First-principles data

Compound	Space group	System	Method	Remark	Result	expt.
Ba$_{6}$Hf$_{3}$TaMoTcO$_{18}$	Pm	-	r2SCAN	-	ferromagnetic stabilization energy relative to the lowest competing magnetic order -78 meV per magnetic atom	-
LaRhTiO$_{6}$	C2	-	r2SCAN	-	theoretical bandgap 0.45 eV	-
SrCa$_{4}$O$_{5}$	C2/m	-	r2SCAN	-	shear modulus G 75.1 GPa; E-modulus 184 GPa; Poisson's ratio ν 0.22; ρ 3.77 g/cm³; bulk modulus 110 GPa; universal anisotropy index (5G_V/G$_{R}$ + K$_{V}$/K$_{R}$ − 6) 0.01	-
α-quartz-type FePO4	P3121	-	Boltzmann equation in r2SCAN+U	without scattering by spins	r2SCAN+U Boltzmann-transport phonon thermal conductivity anisotropy factor (highest/lowest direction) at room temperature 1.70; r2SCAN+U BTE phonon thermal conductivity κ$_{ph}$ in the direction of poorest heat conduction at room temperature 1.36 W/(m·K)	-
Co$_{3}$Ga$_{2}$Ge	Cmmm	dilute Sb solute	r2SCAN	it replaces Ge; with a chemical potential of -0.21 eV for the replaced atom	enthalpy of solution from the pure element 0.92 eV	-
Sc$_{5}$Ti	Cmmm	-	r2SCAN	-	optical dielectric constant (real part, 633 nm) 2.1; ε$_{2}$ at 633 nm 13	-
Hf	P63/mmc	-	PBEsol + spin-orbit coupling	-	EPC constant λ 0.89; percentage of the electron-phonon coupling constant λ from the three lowest branches 39 %; T$_{c}$ 5.3 K; T$_{c}$ (anisotropic) 5.4 K; Tc (McMillan) 5.4 K; Allen–Dynes T$_{c}$ 5.7 K	Hf (hcp, P63/mmc): electron–phonon coupling constant = 0.41 (by McMillan's formula, from Tc and Debye temperature with mu* = 0.17); Hf (hexagonal, P63/mmc): superconducting temperature = 0.13 K
ReF6	Pnma	-	r2SCAN+rVV10	-	effective mass of electrons along the crystallographic a axis 11 m_0; b-axis electron effective mass 13 m_0; m$_{e}$*[001] 16 m_0	-
BeGeAsP	I2$_{1}$2$_{1}$2$_{1}$	-	r2SCAN	signs depend on the cell's orientation	piezoelectric stress constant (e$_{14}$) 0.14 C m⁻²; piezoelectric stress constant (e$_{25}$) 0.15 C m⁻²; piezoelectric stress constant (e$_{36}$) 0.14 C m⁻²	-
K3FeIn2O6	C2/m	-	r2SCAN+U	-	shortest Fe–O bond length 2.10 Å; shortest In–O bond length 2.21 Å; shortest K–O bond length 2.66 Å	-
MgCd$_{4}$S$_{5}$	I-4	substitutional Ni on the Mg site (NiMg), in the growth that favours it most	r2SCAN+rVV10 with HSE06 band edges	-	formation energy (E$_{F}$ = E$_{g}$/2) 0.52 eV	-
Co$_{2}$TiGa	Fm-3m	-	r2SCANh	-	spin moment at the Co site 1.49 μ_B	-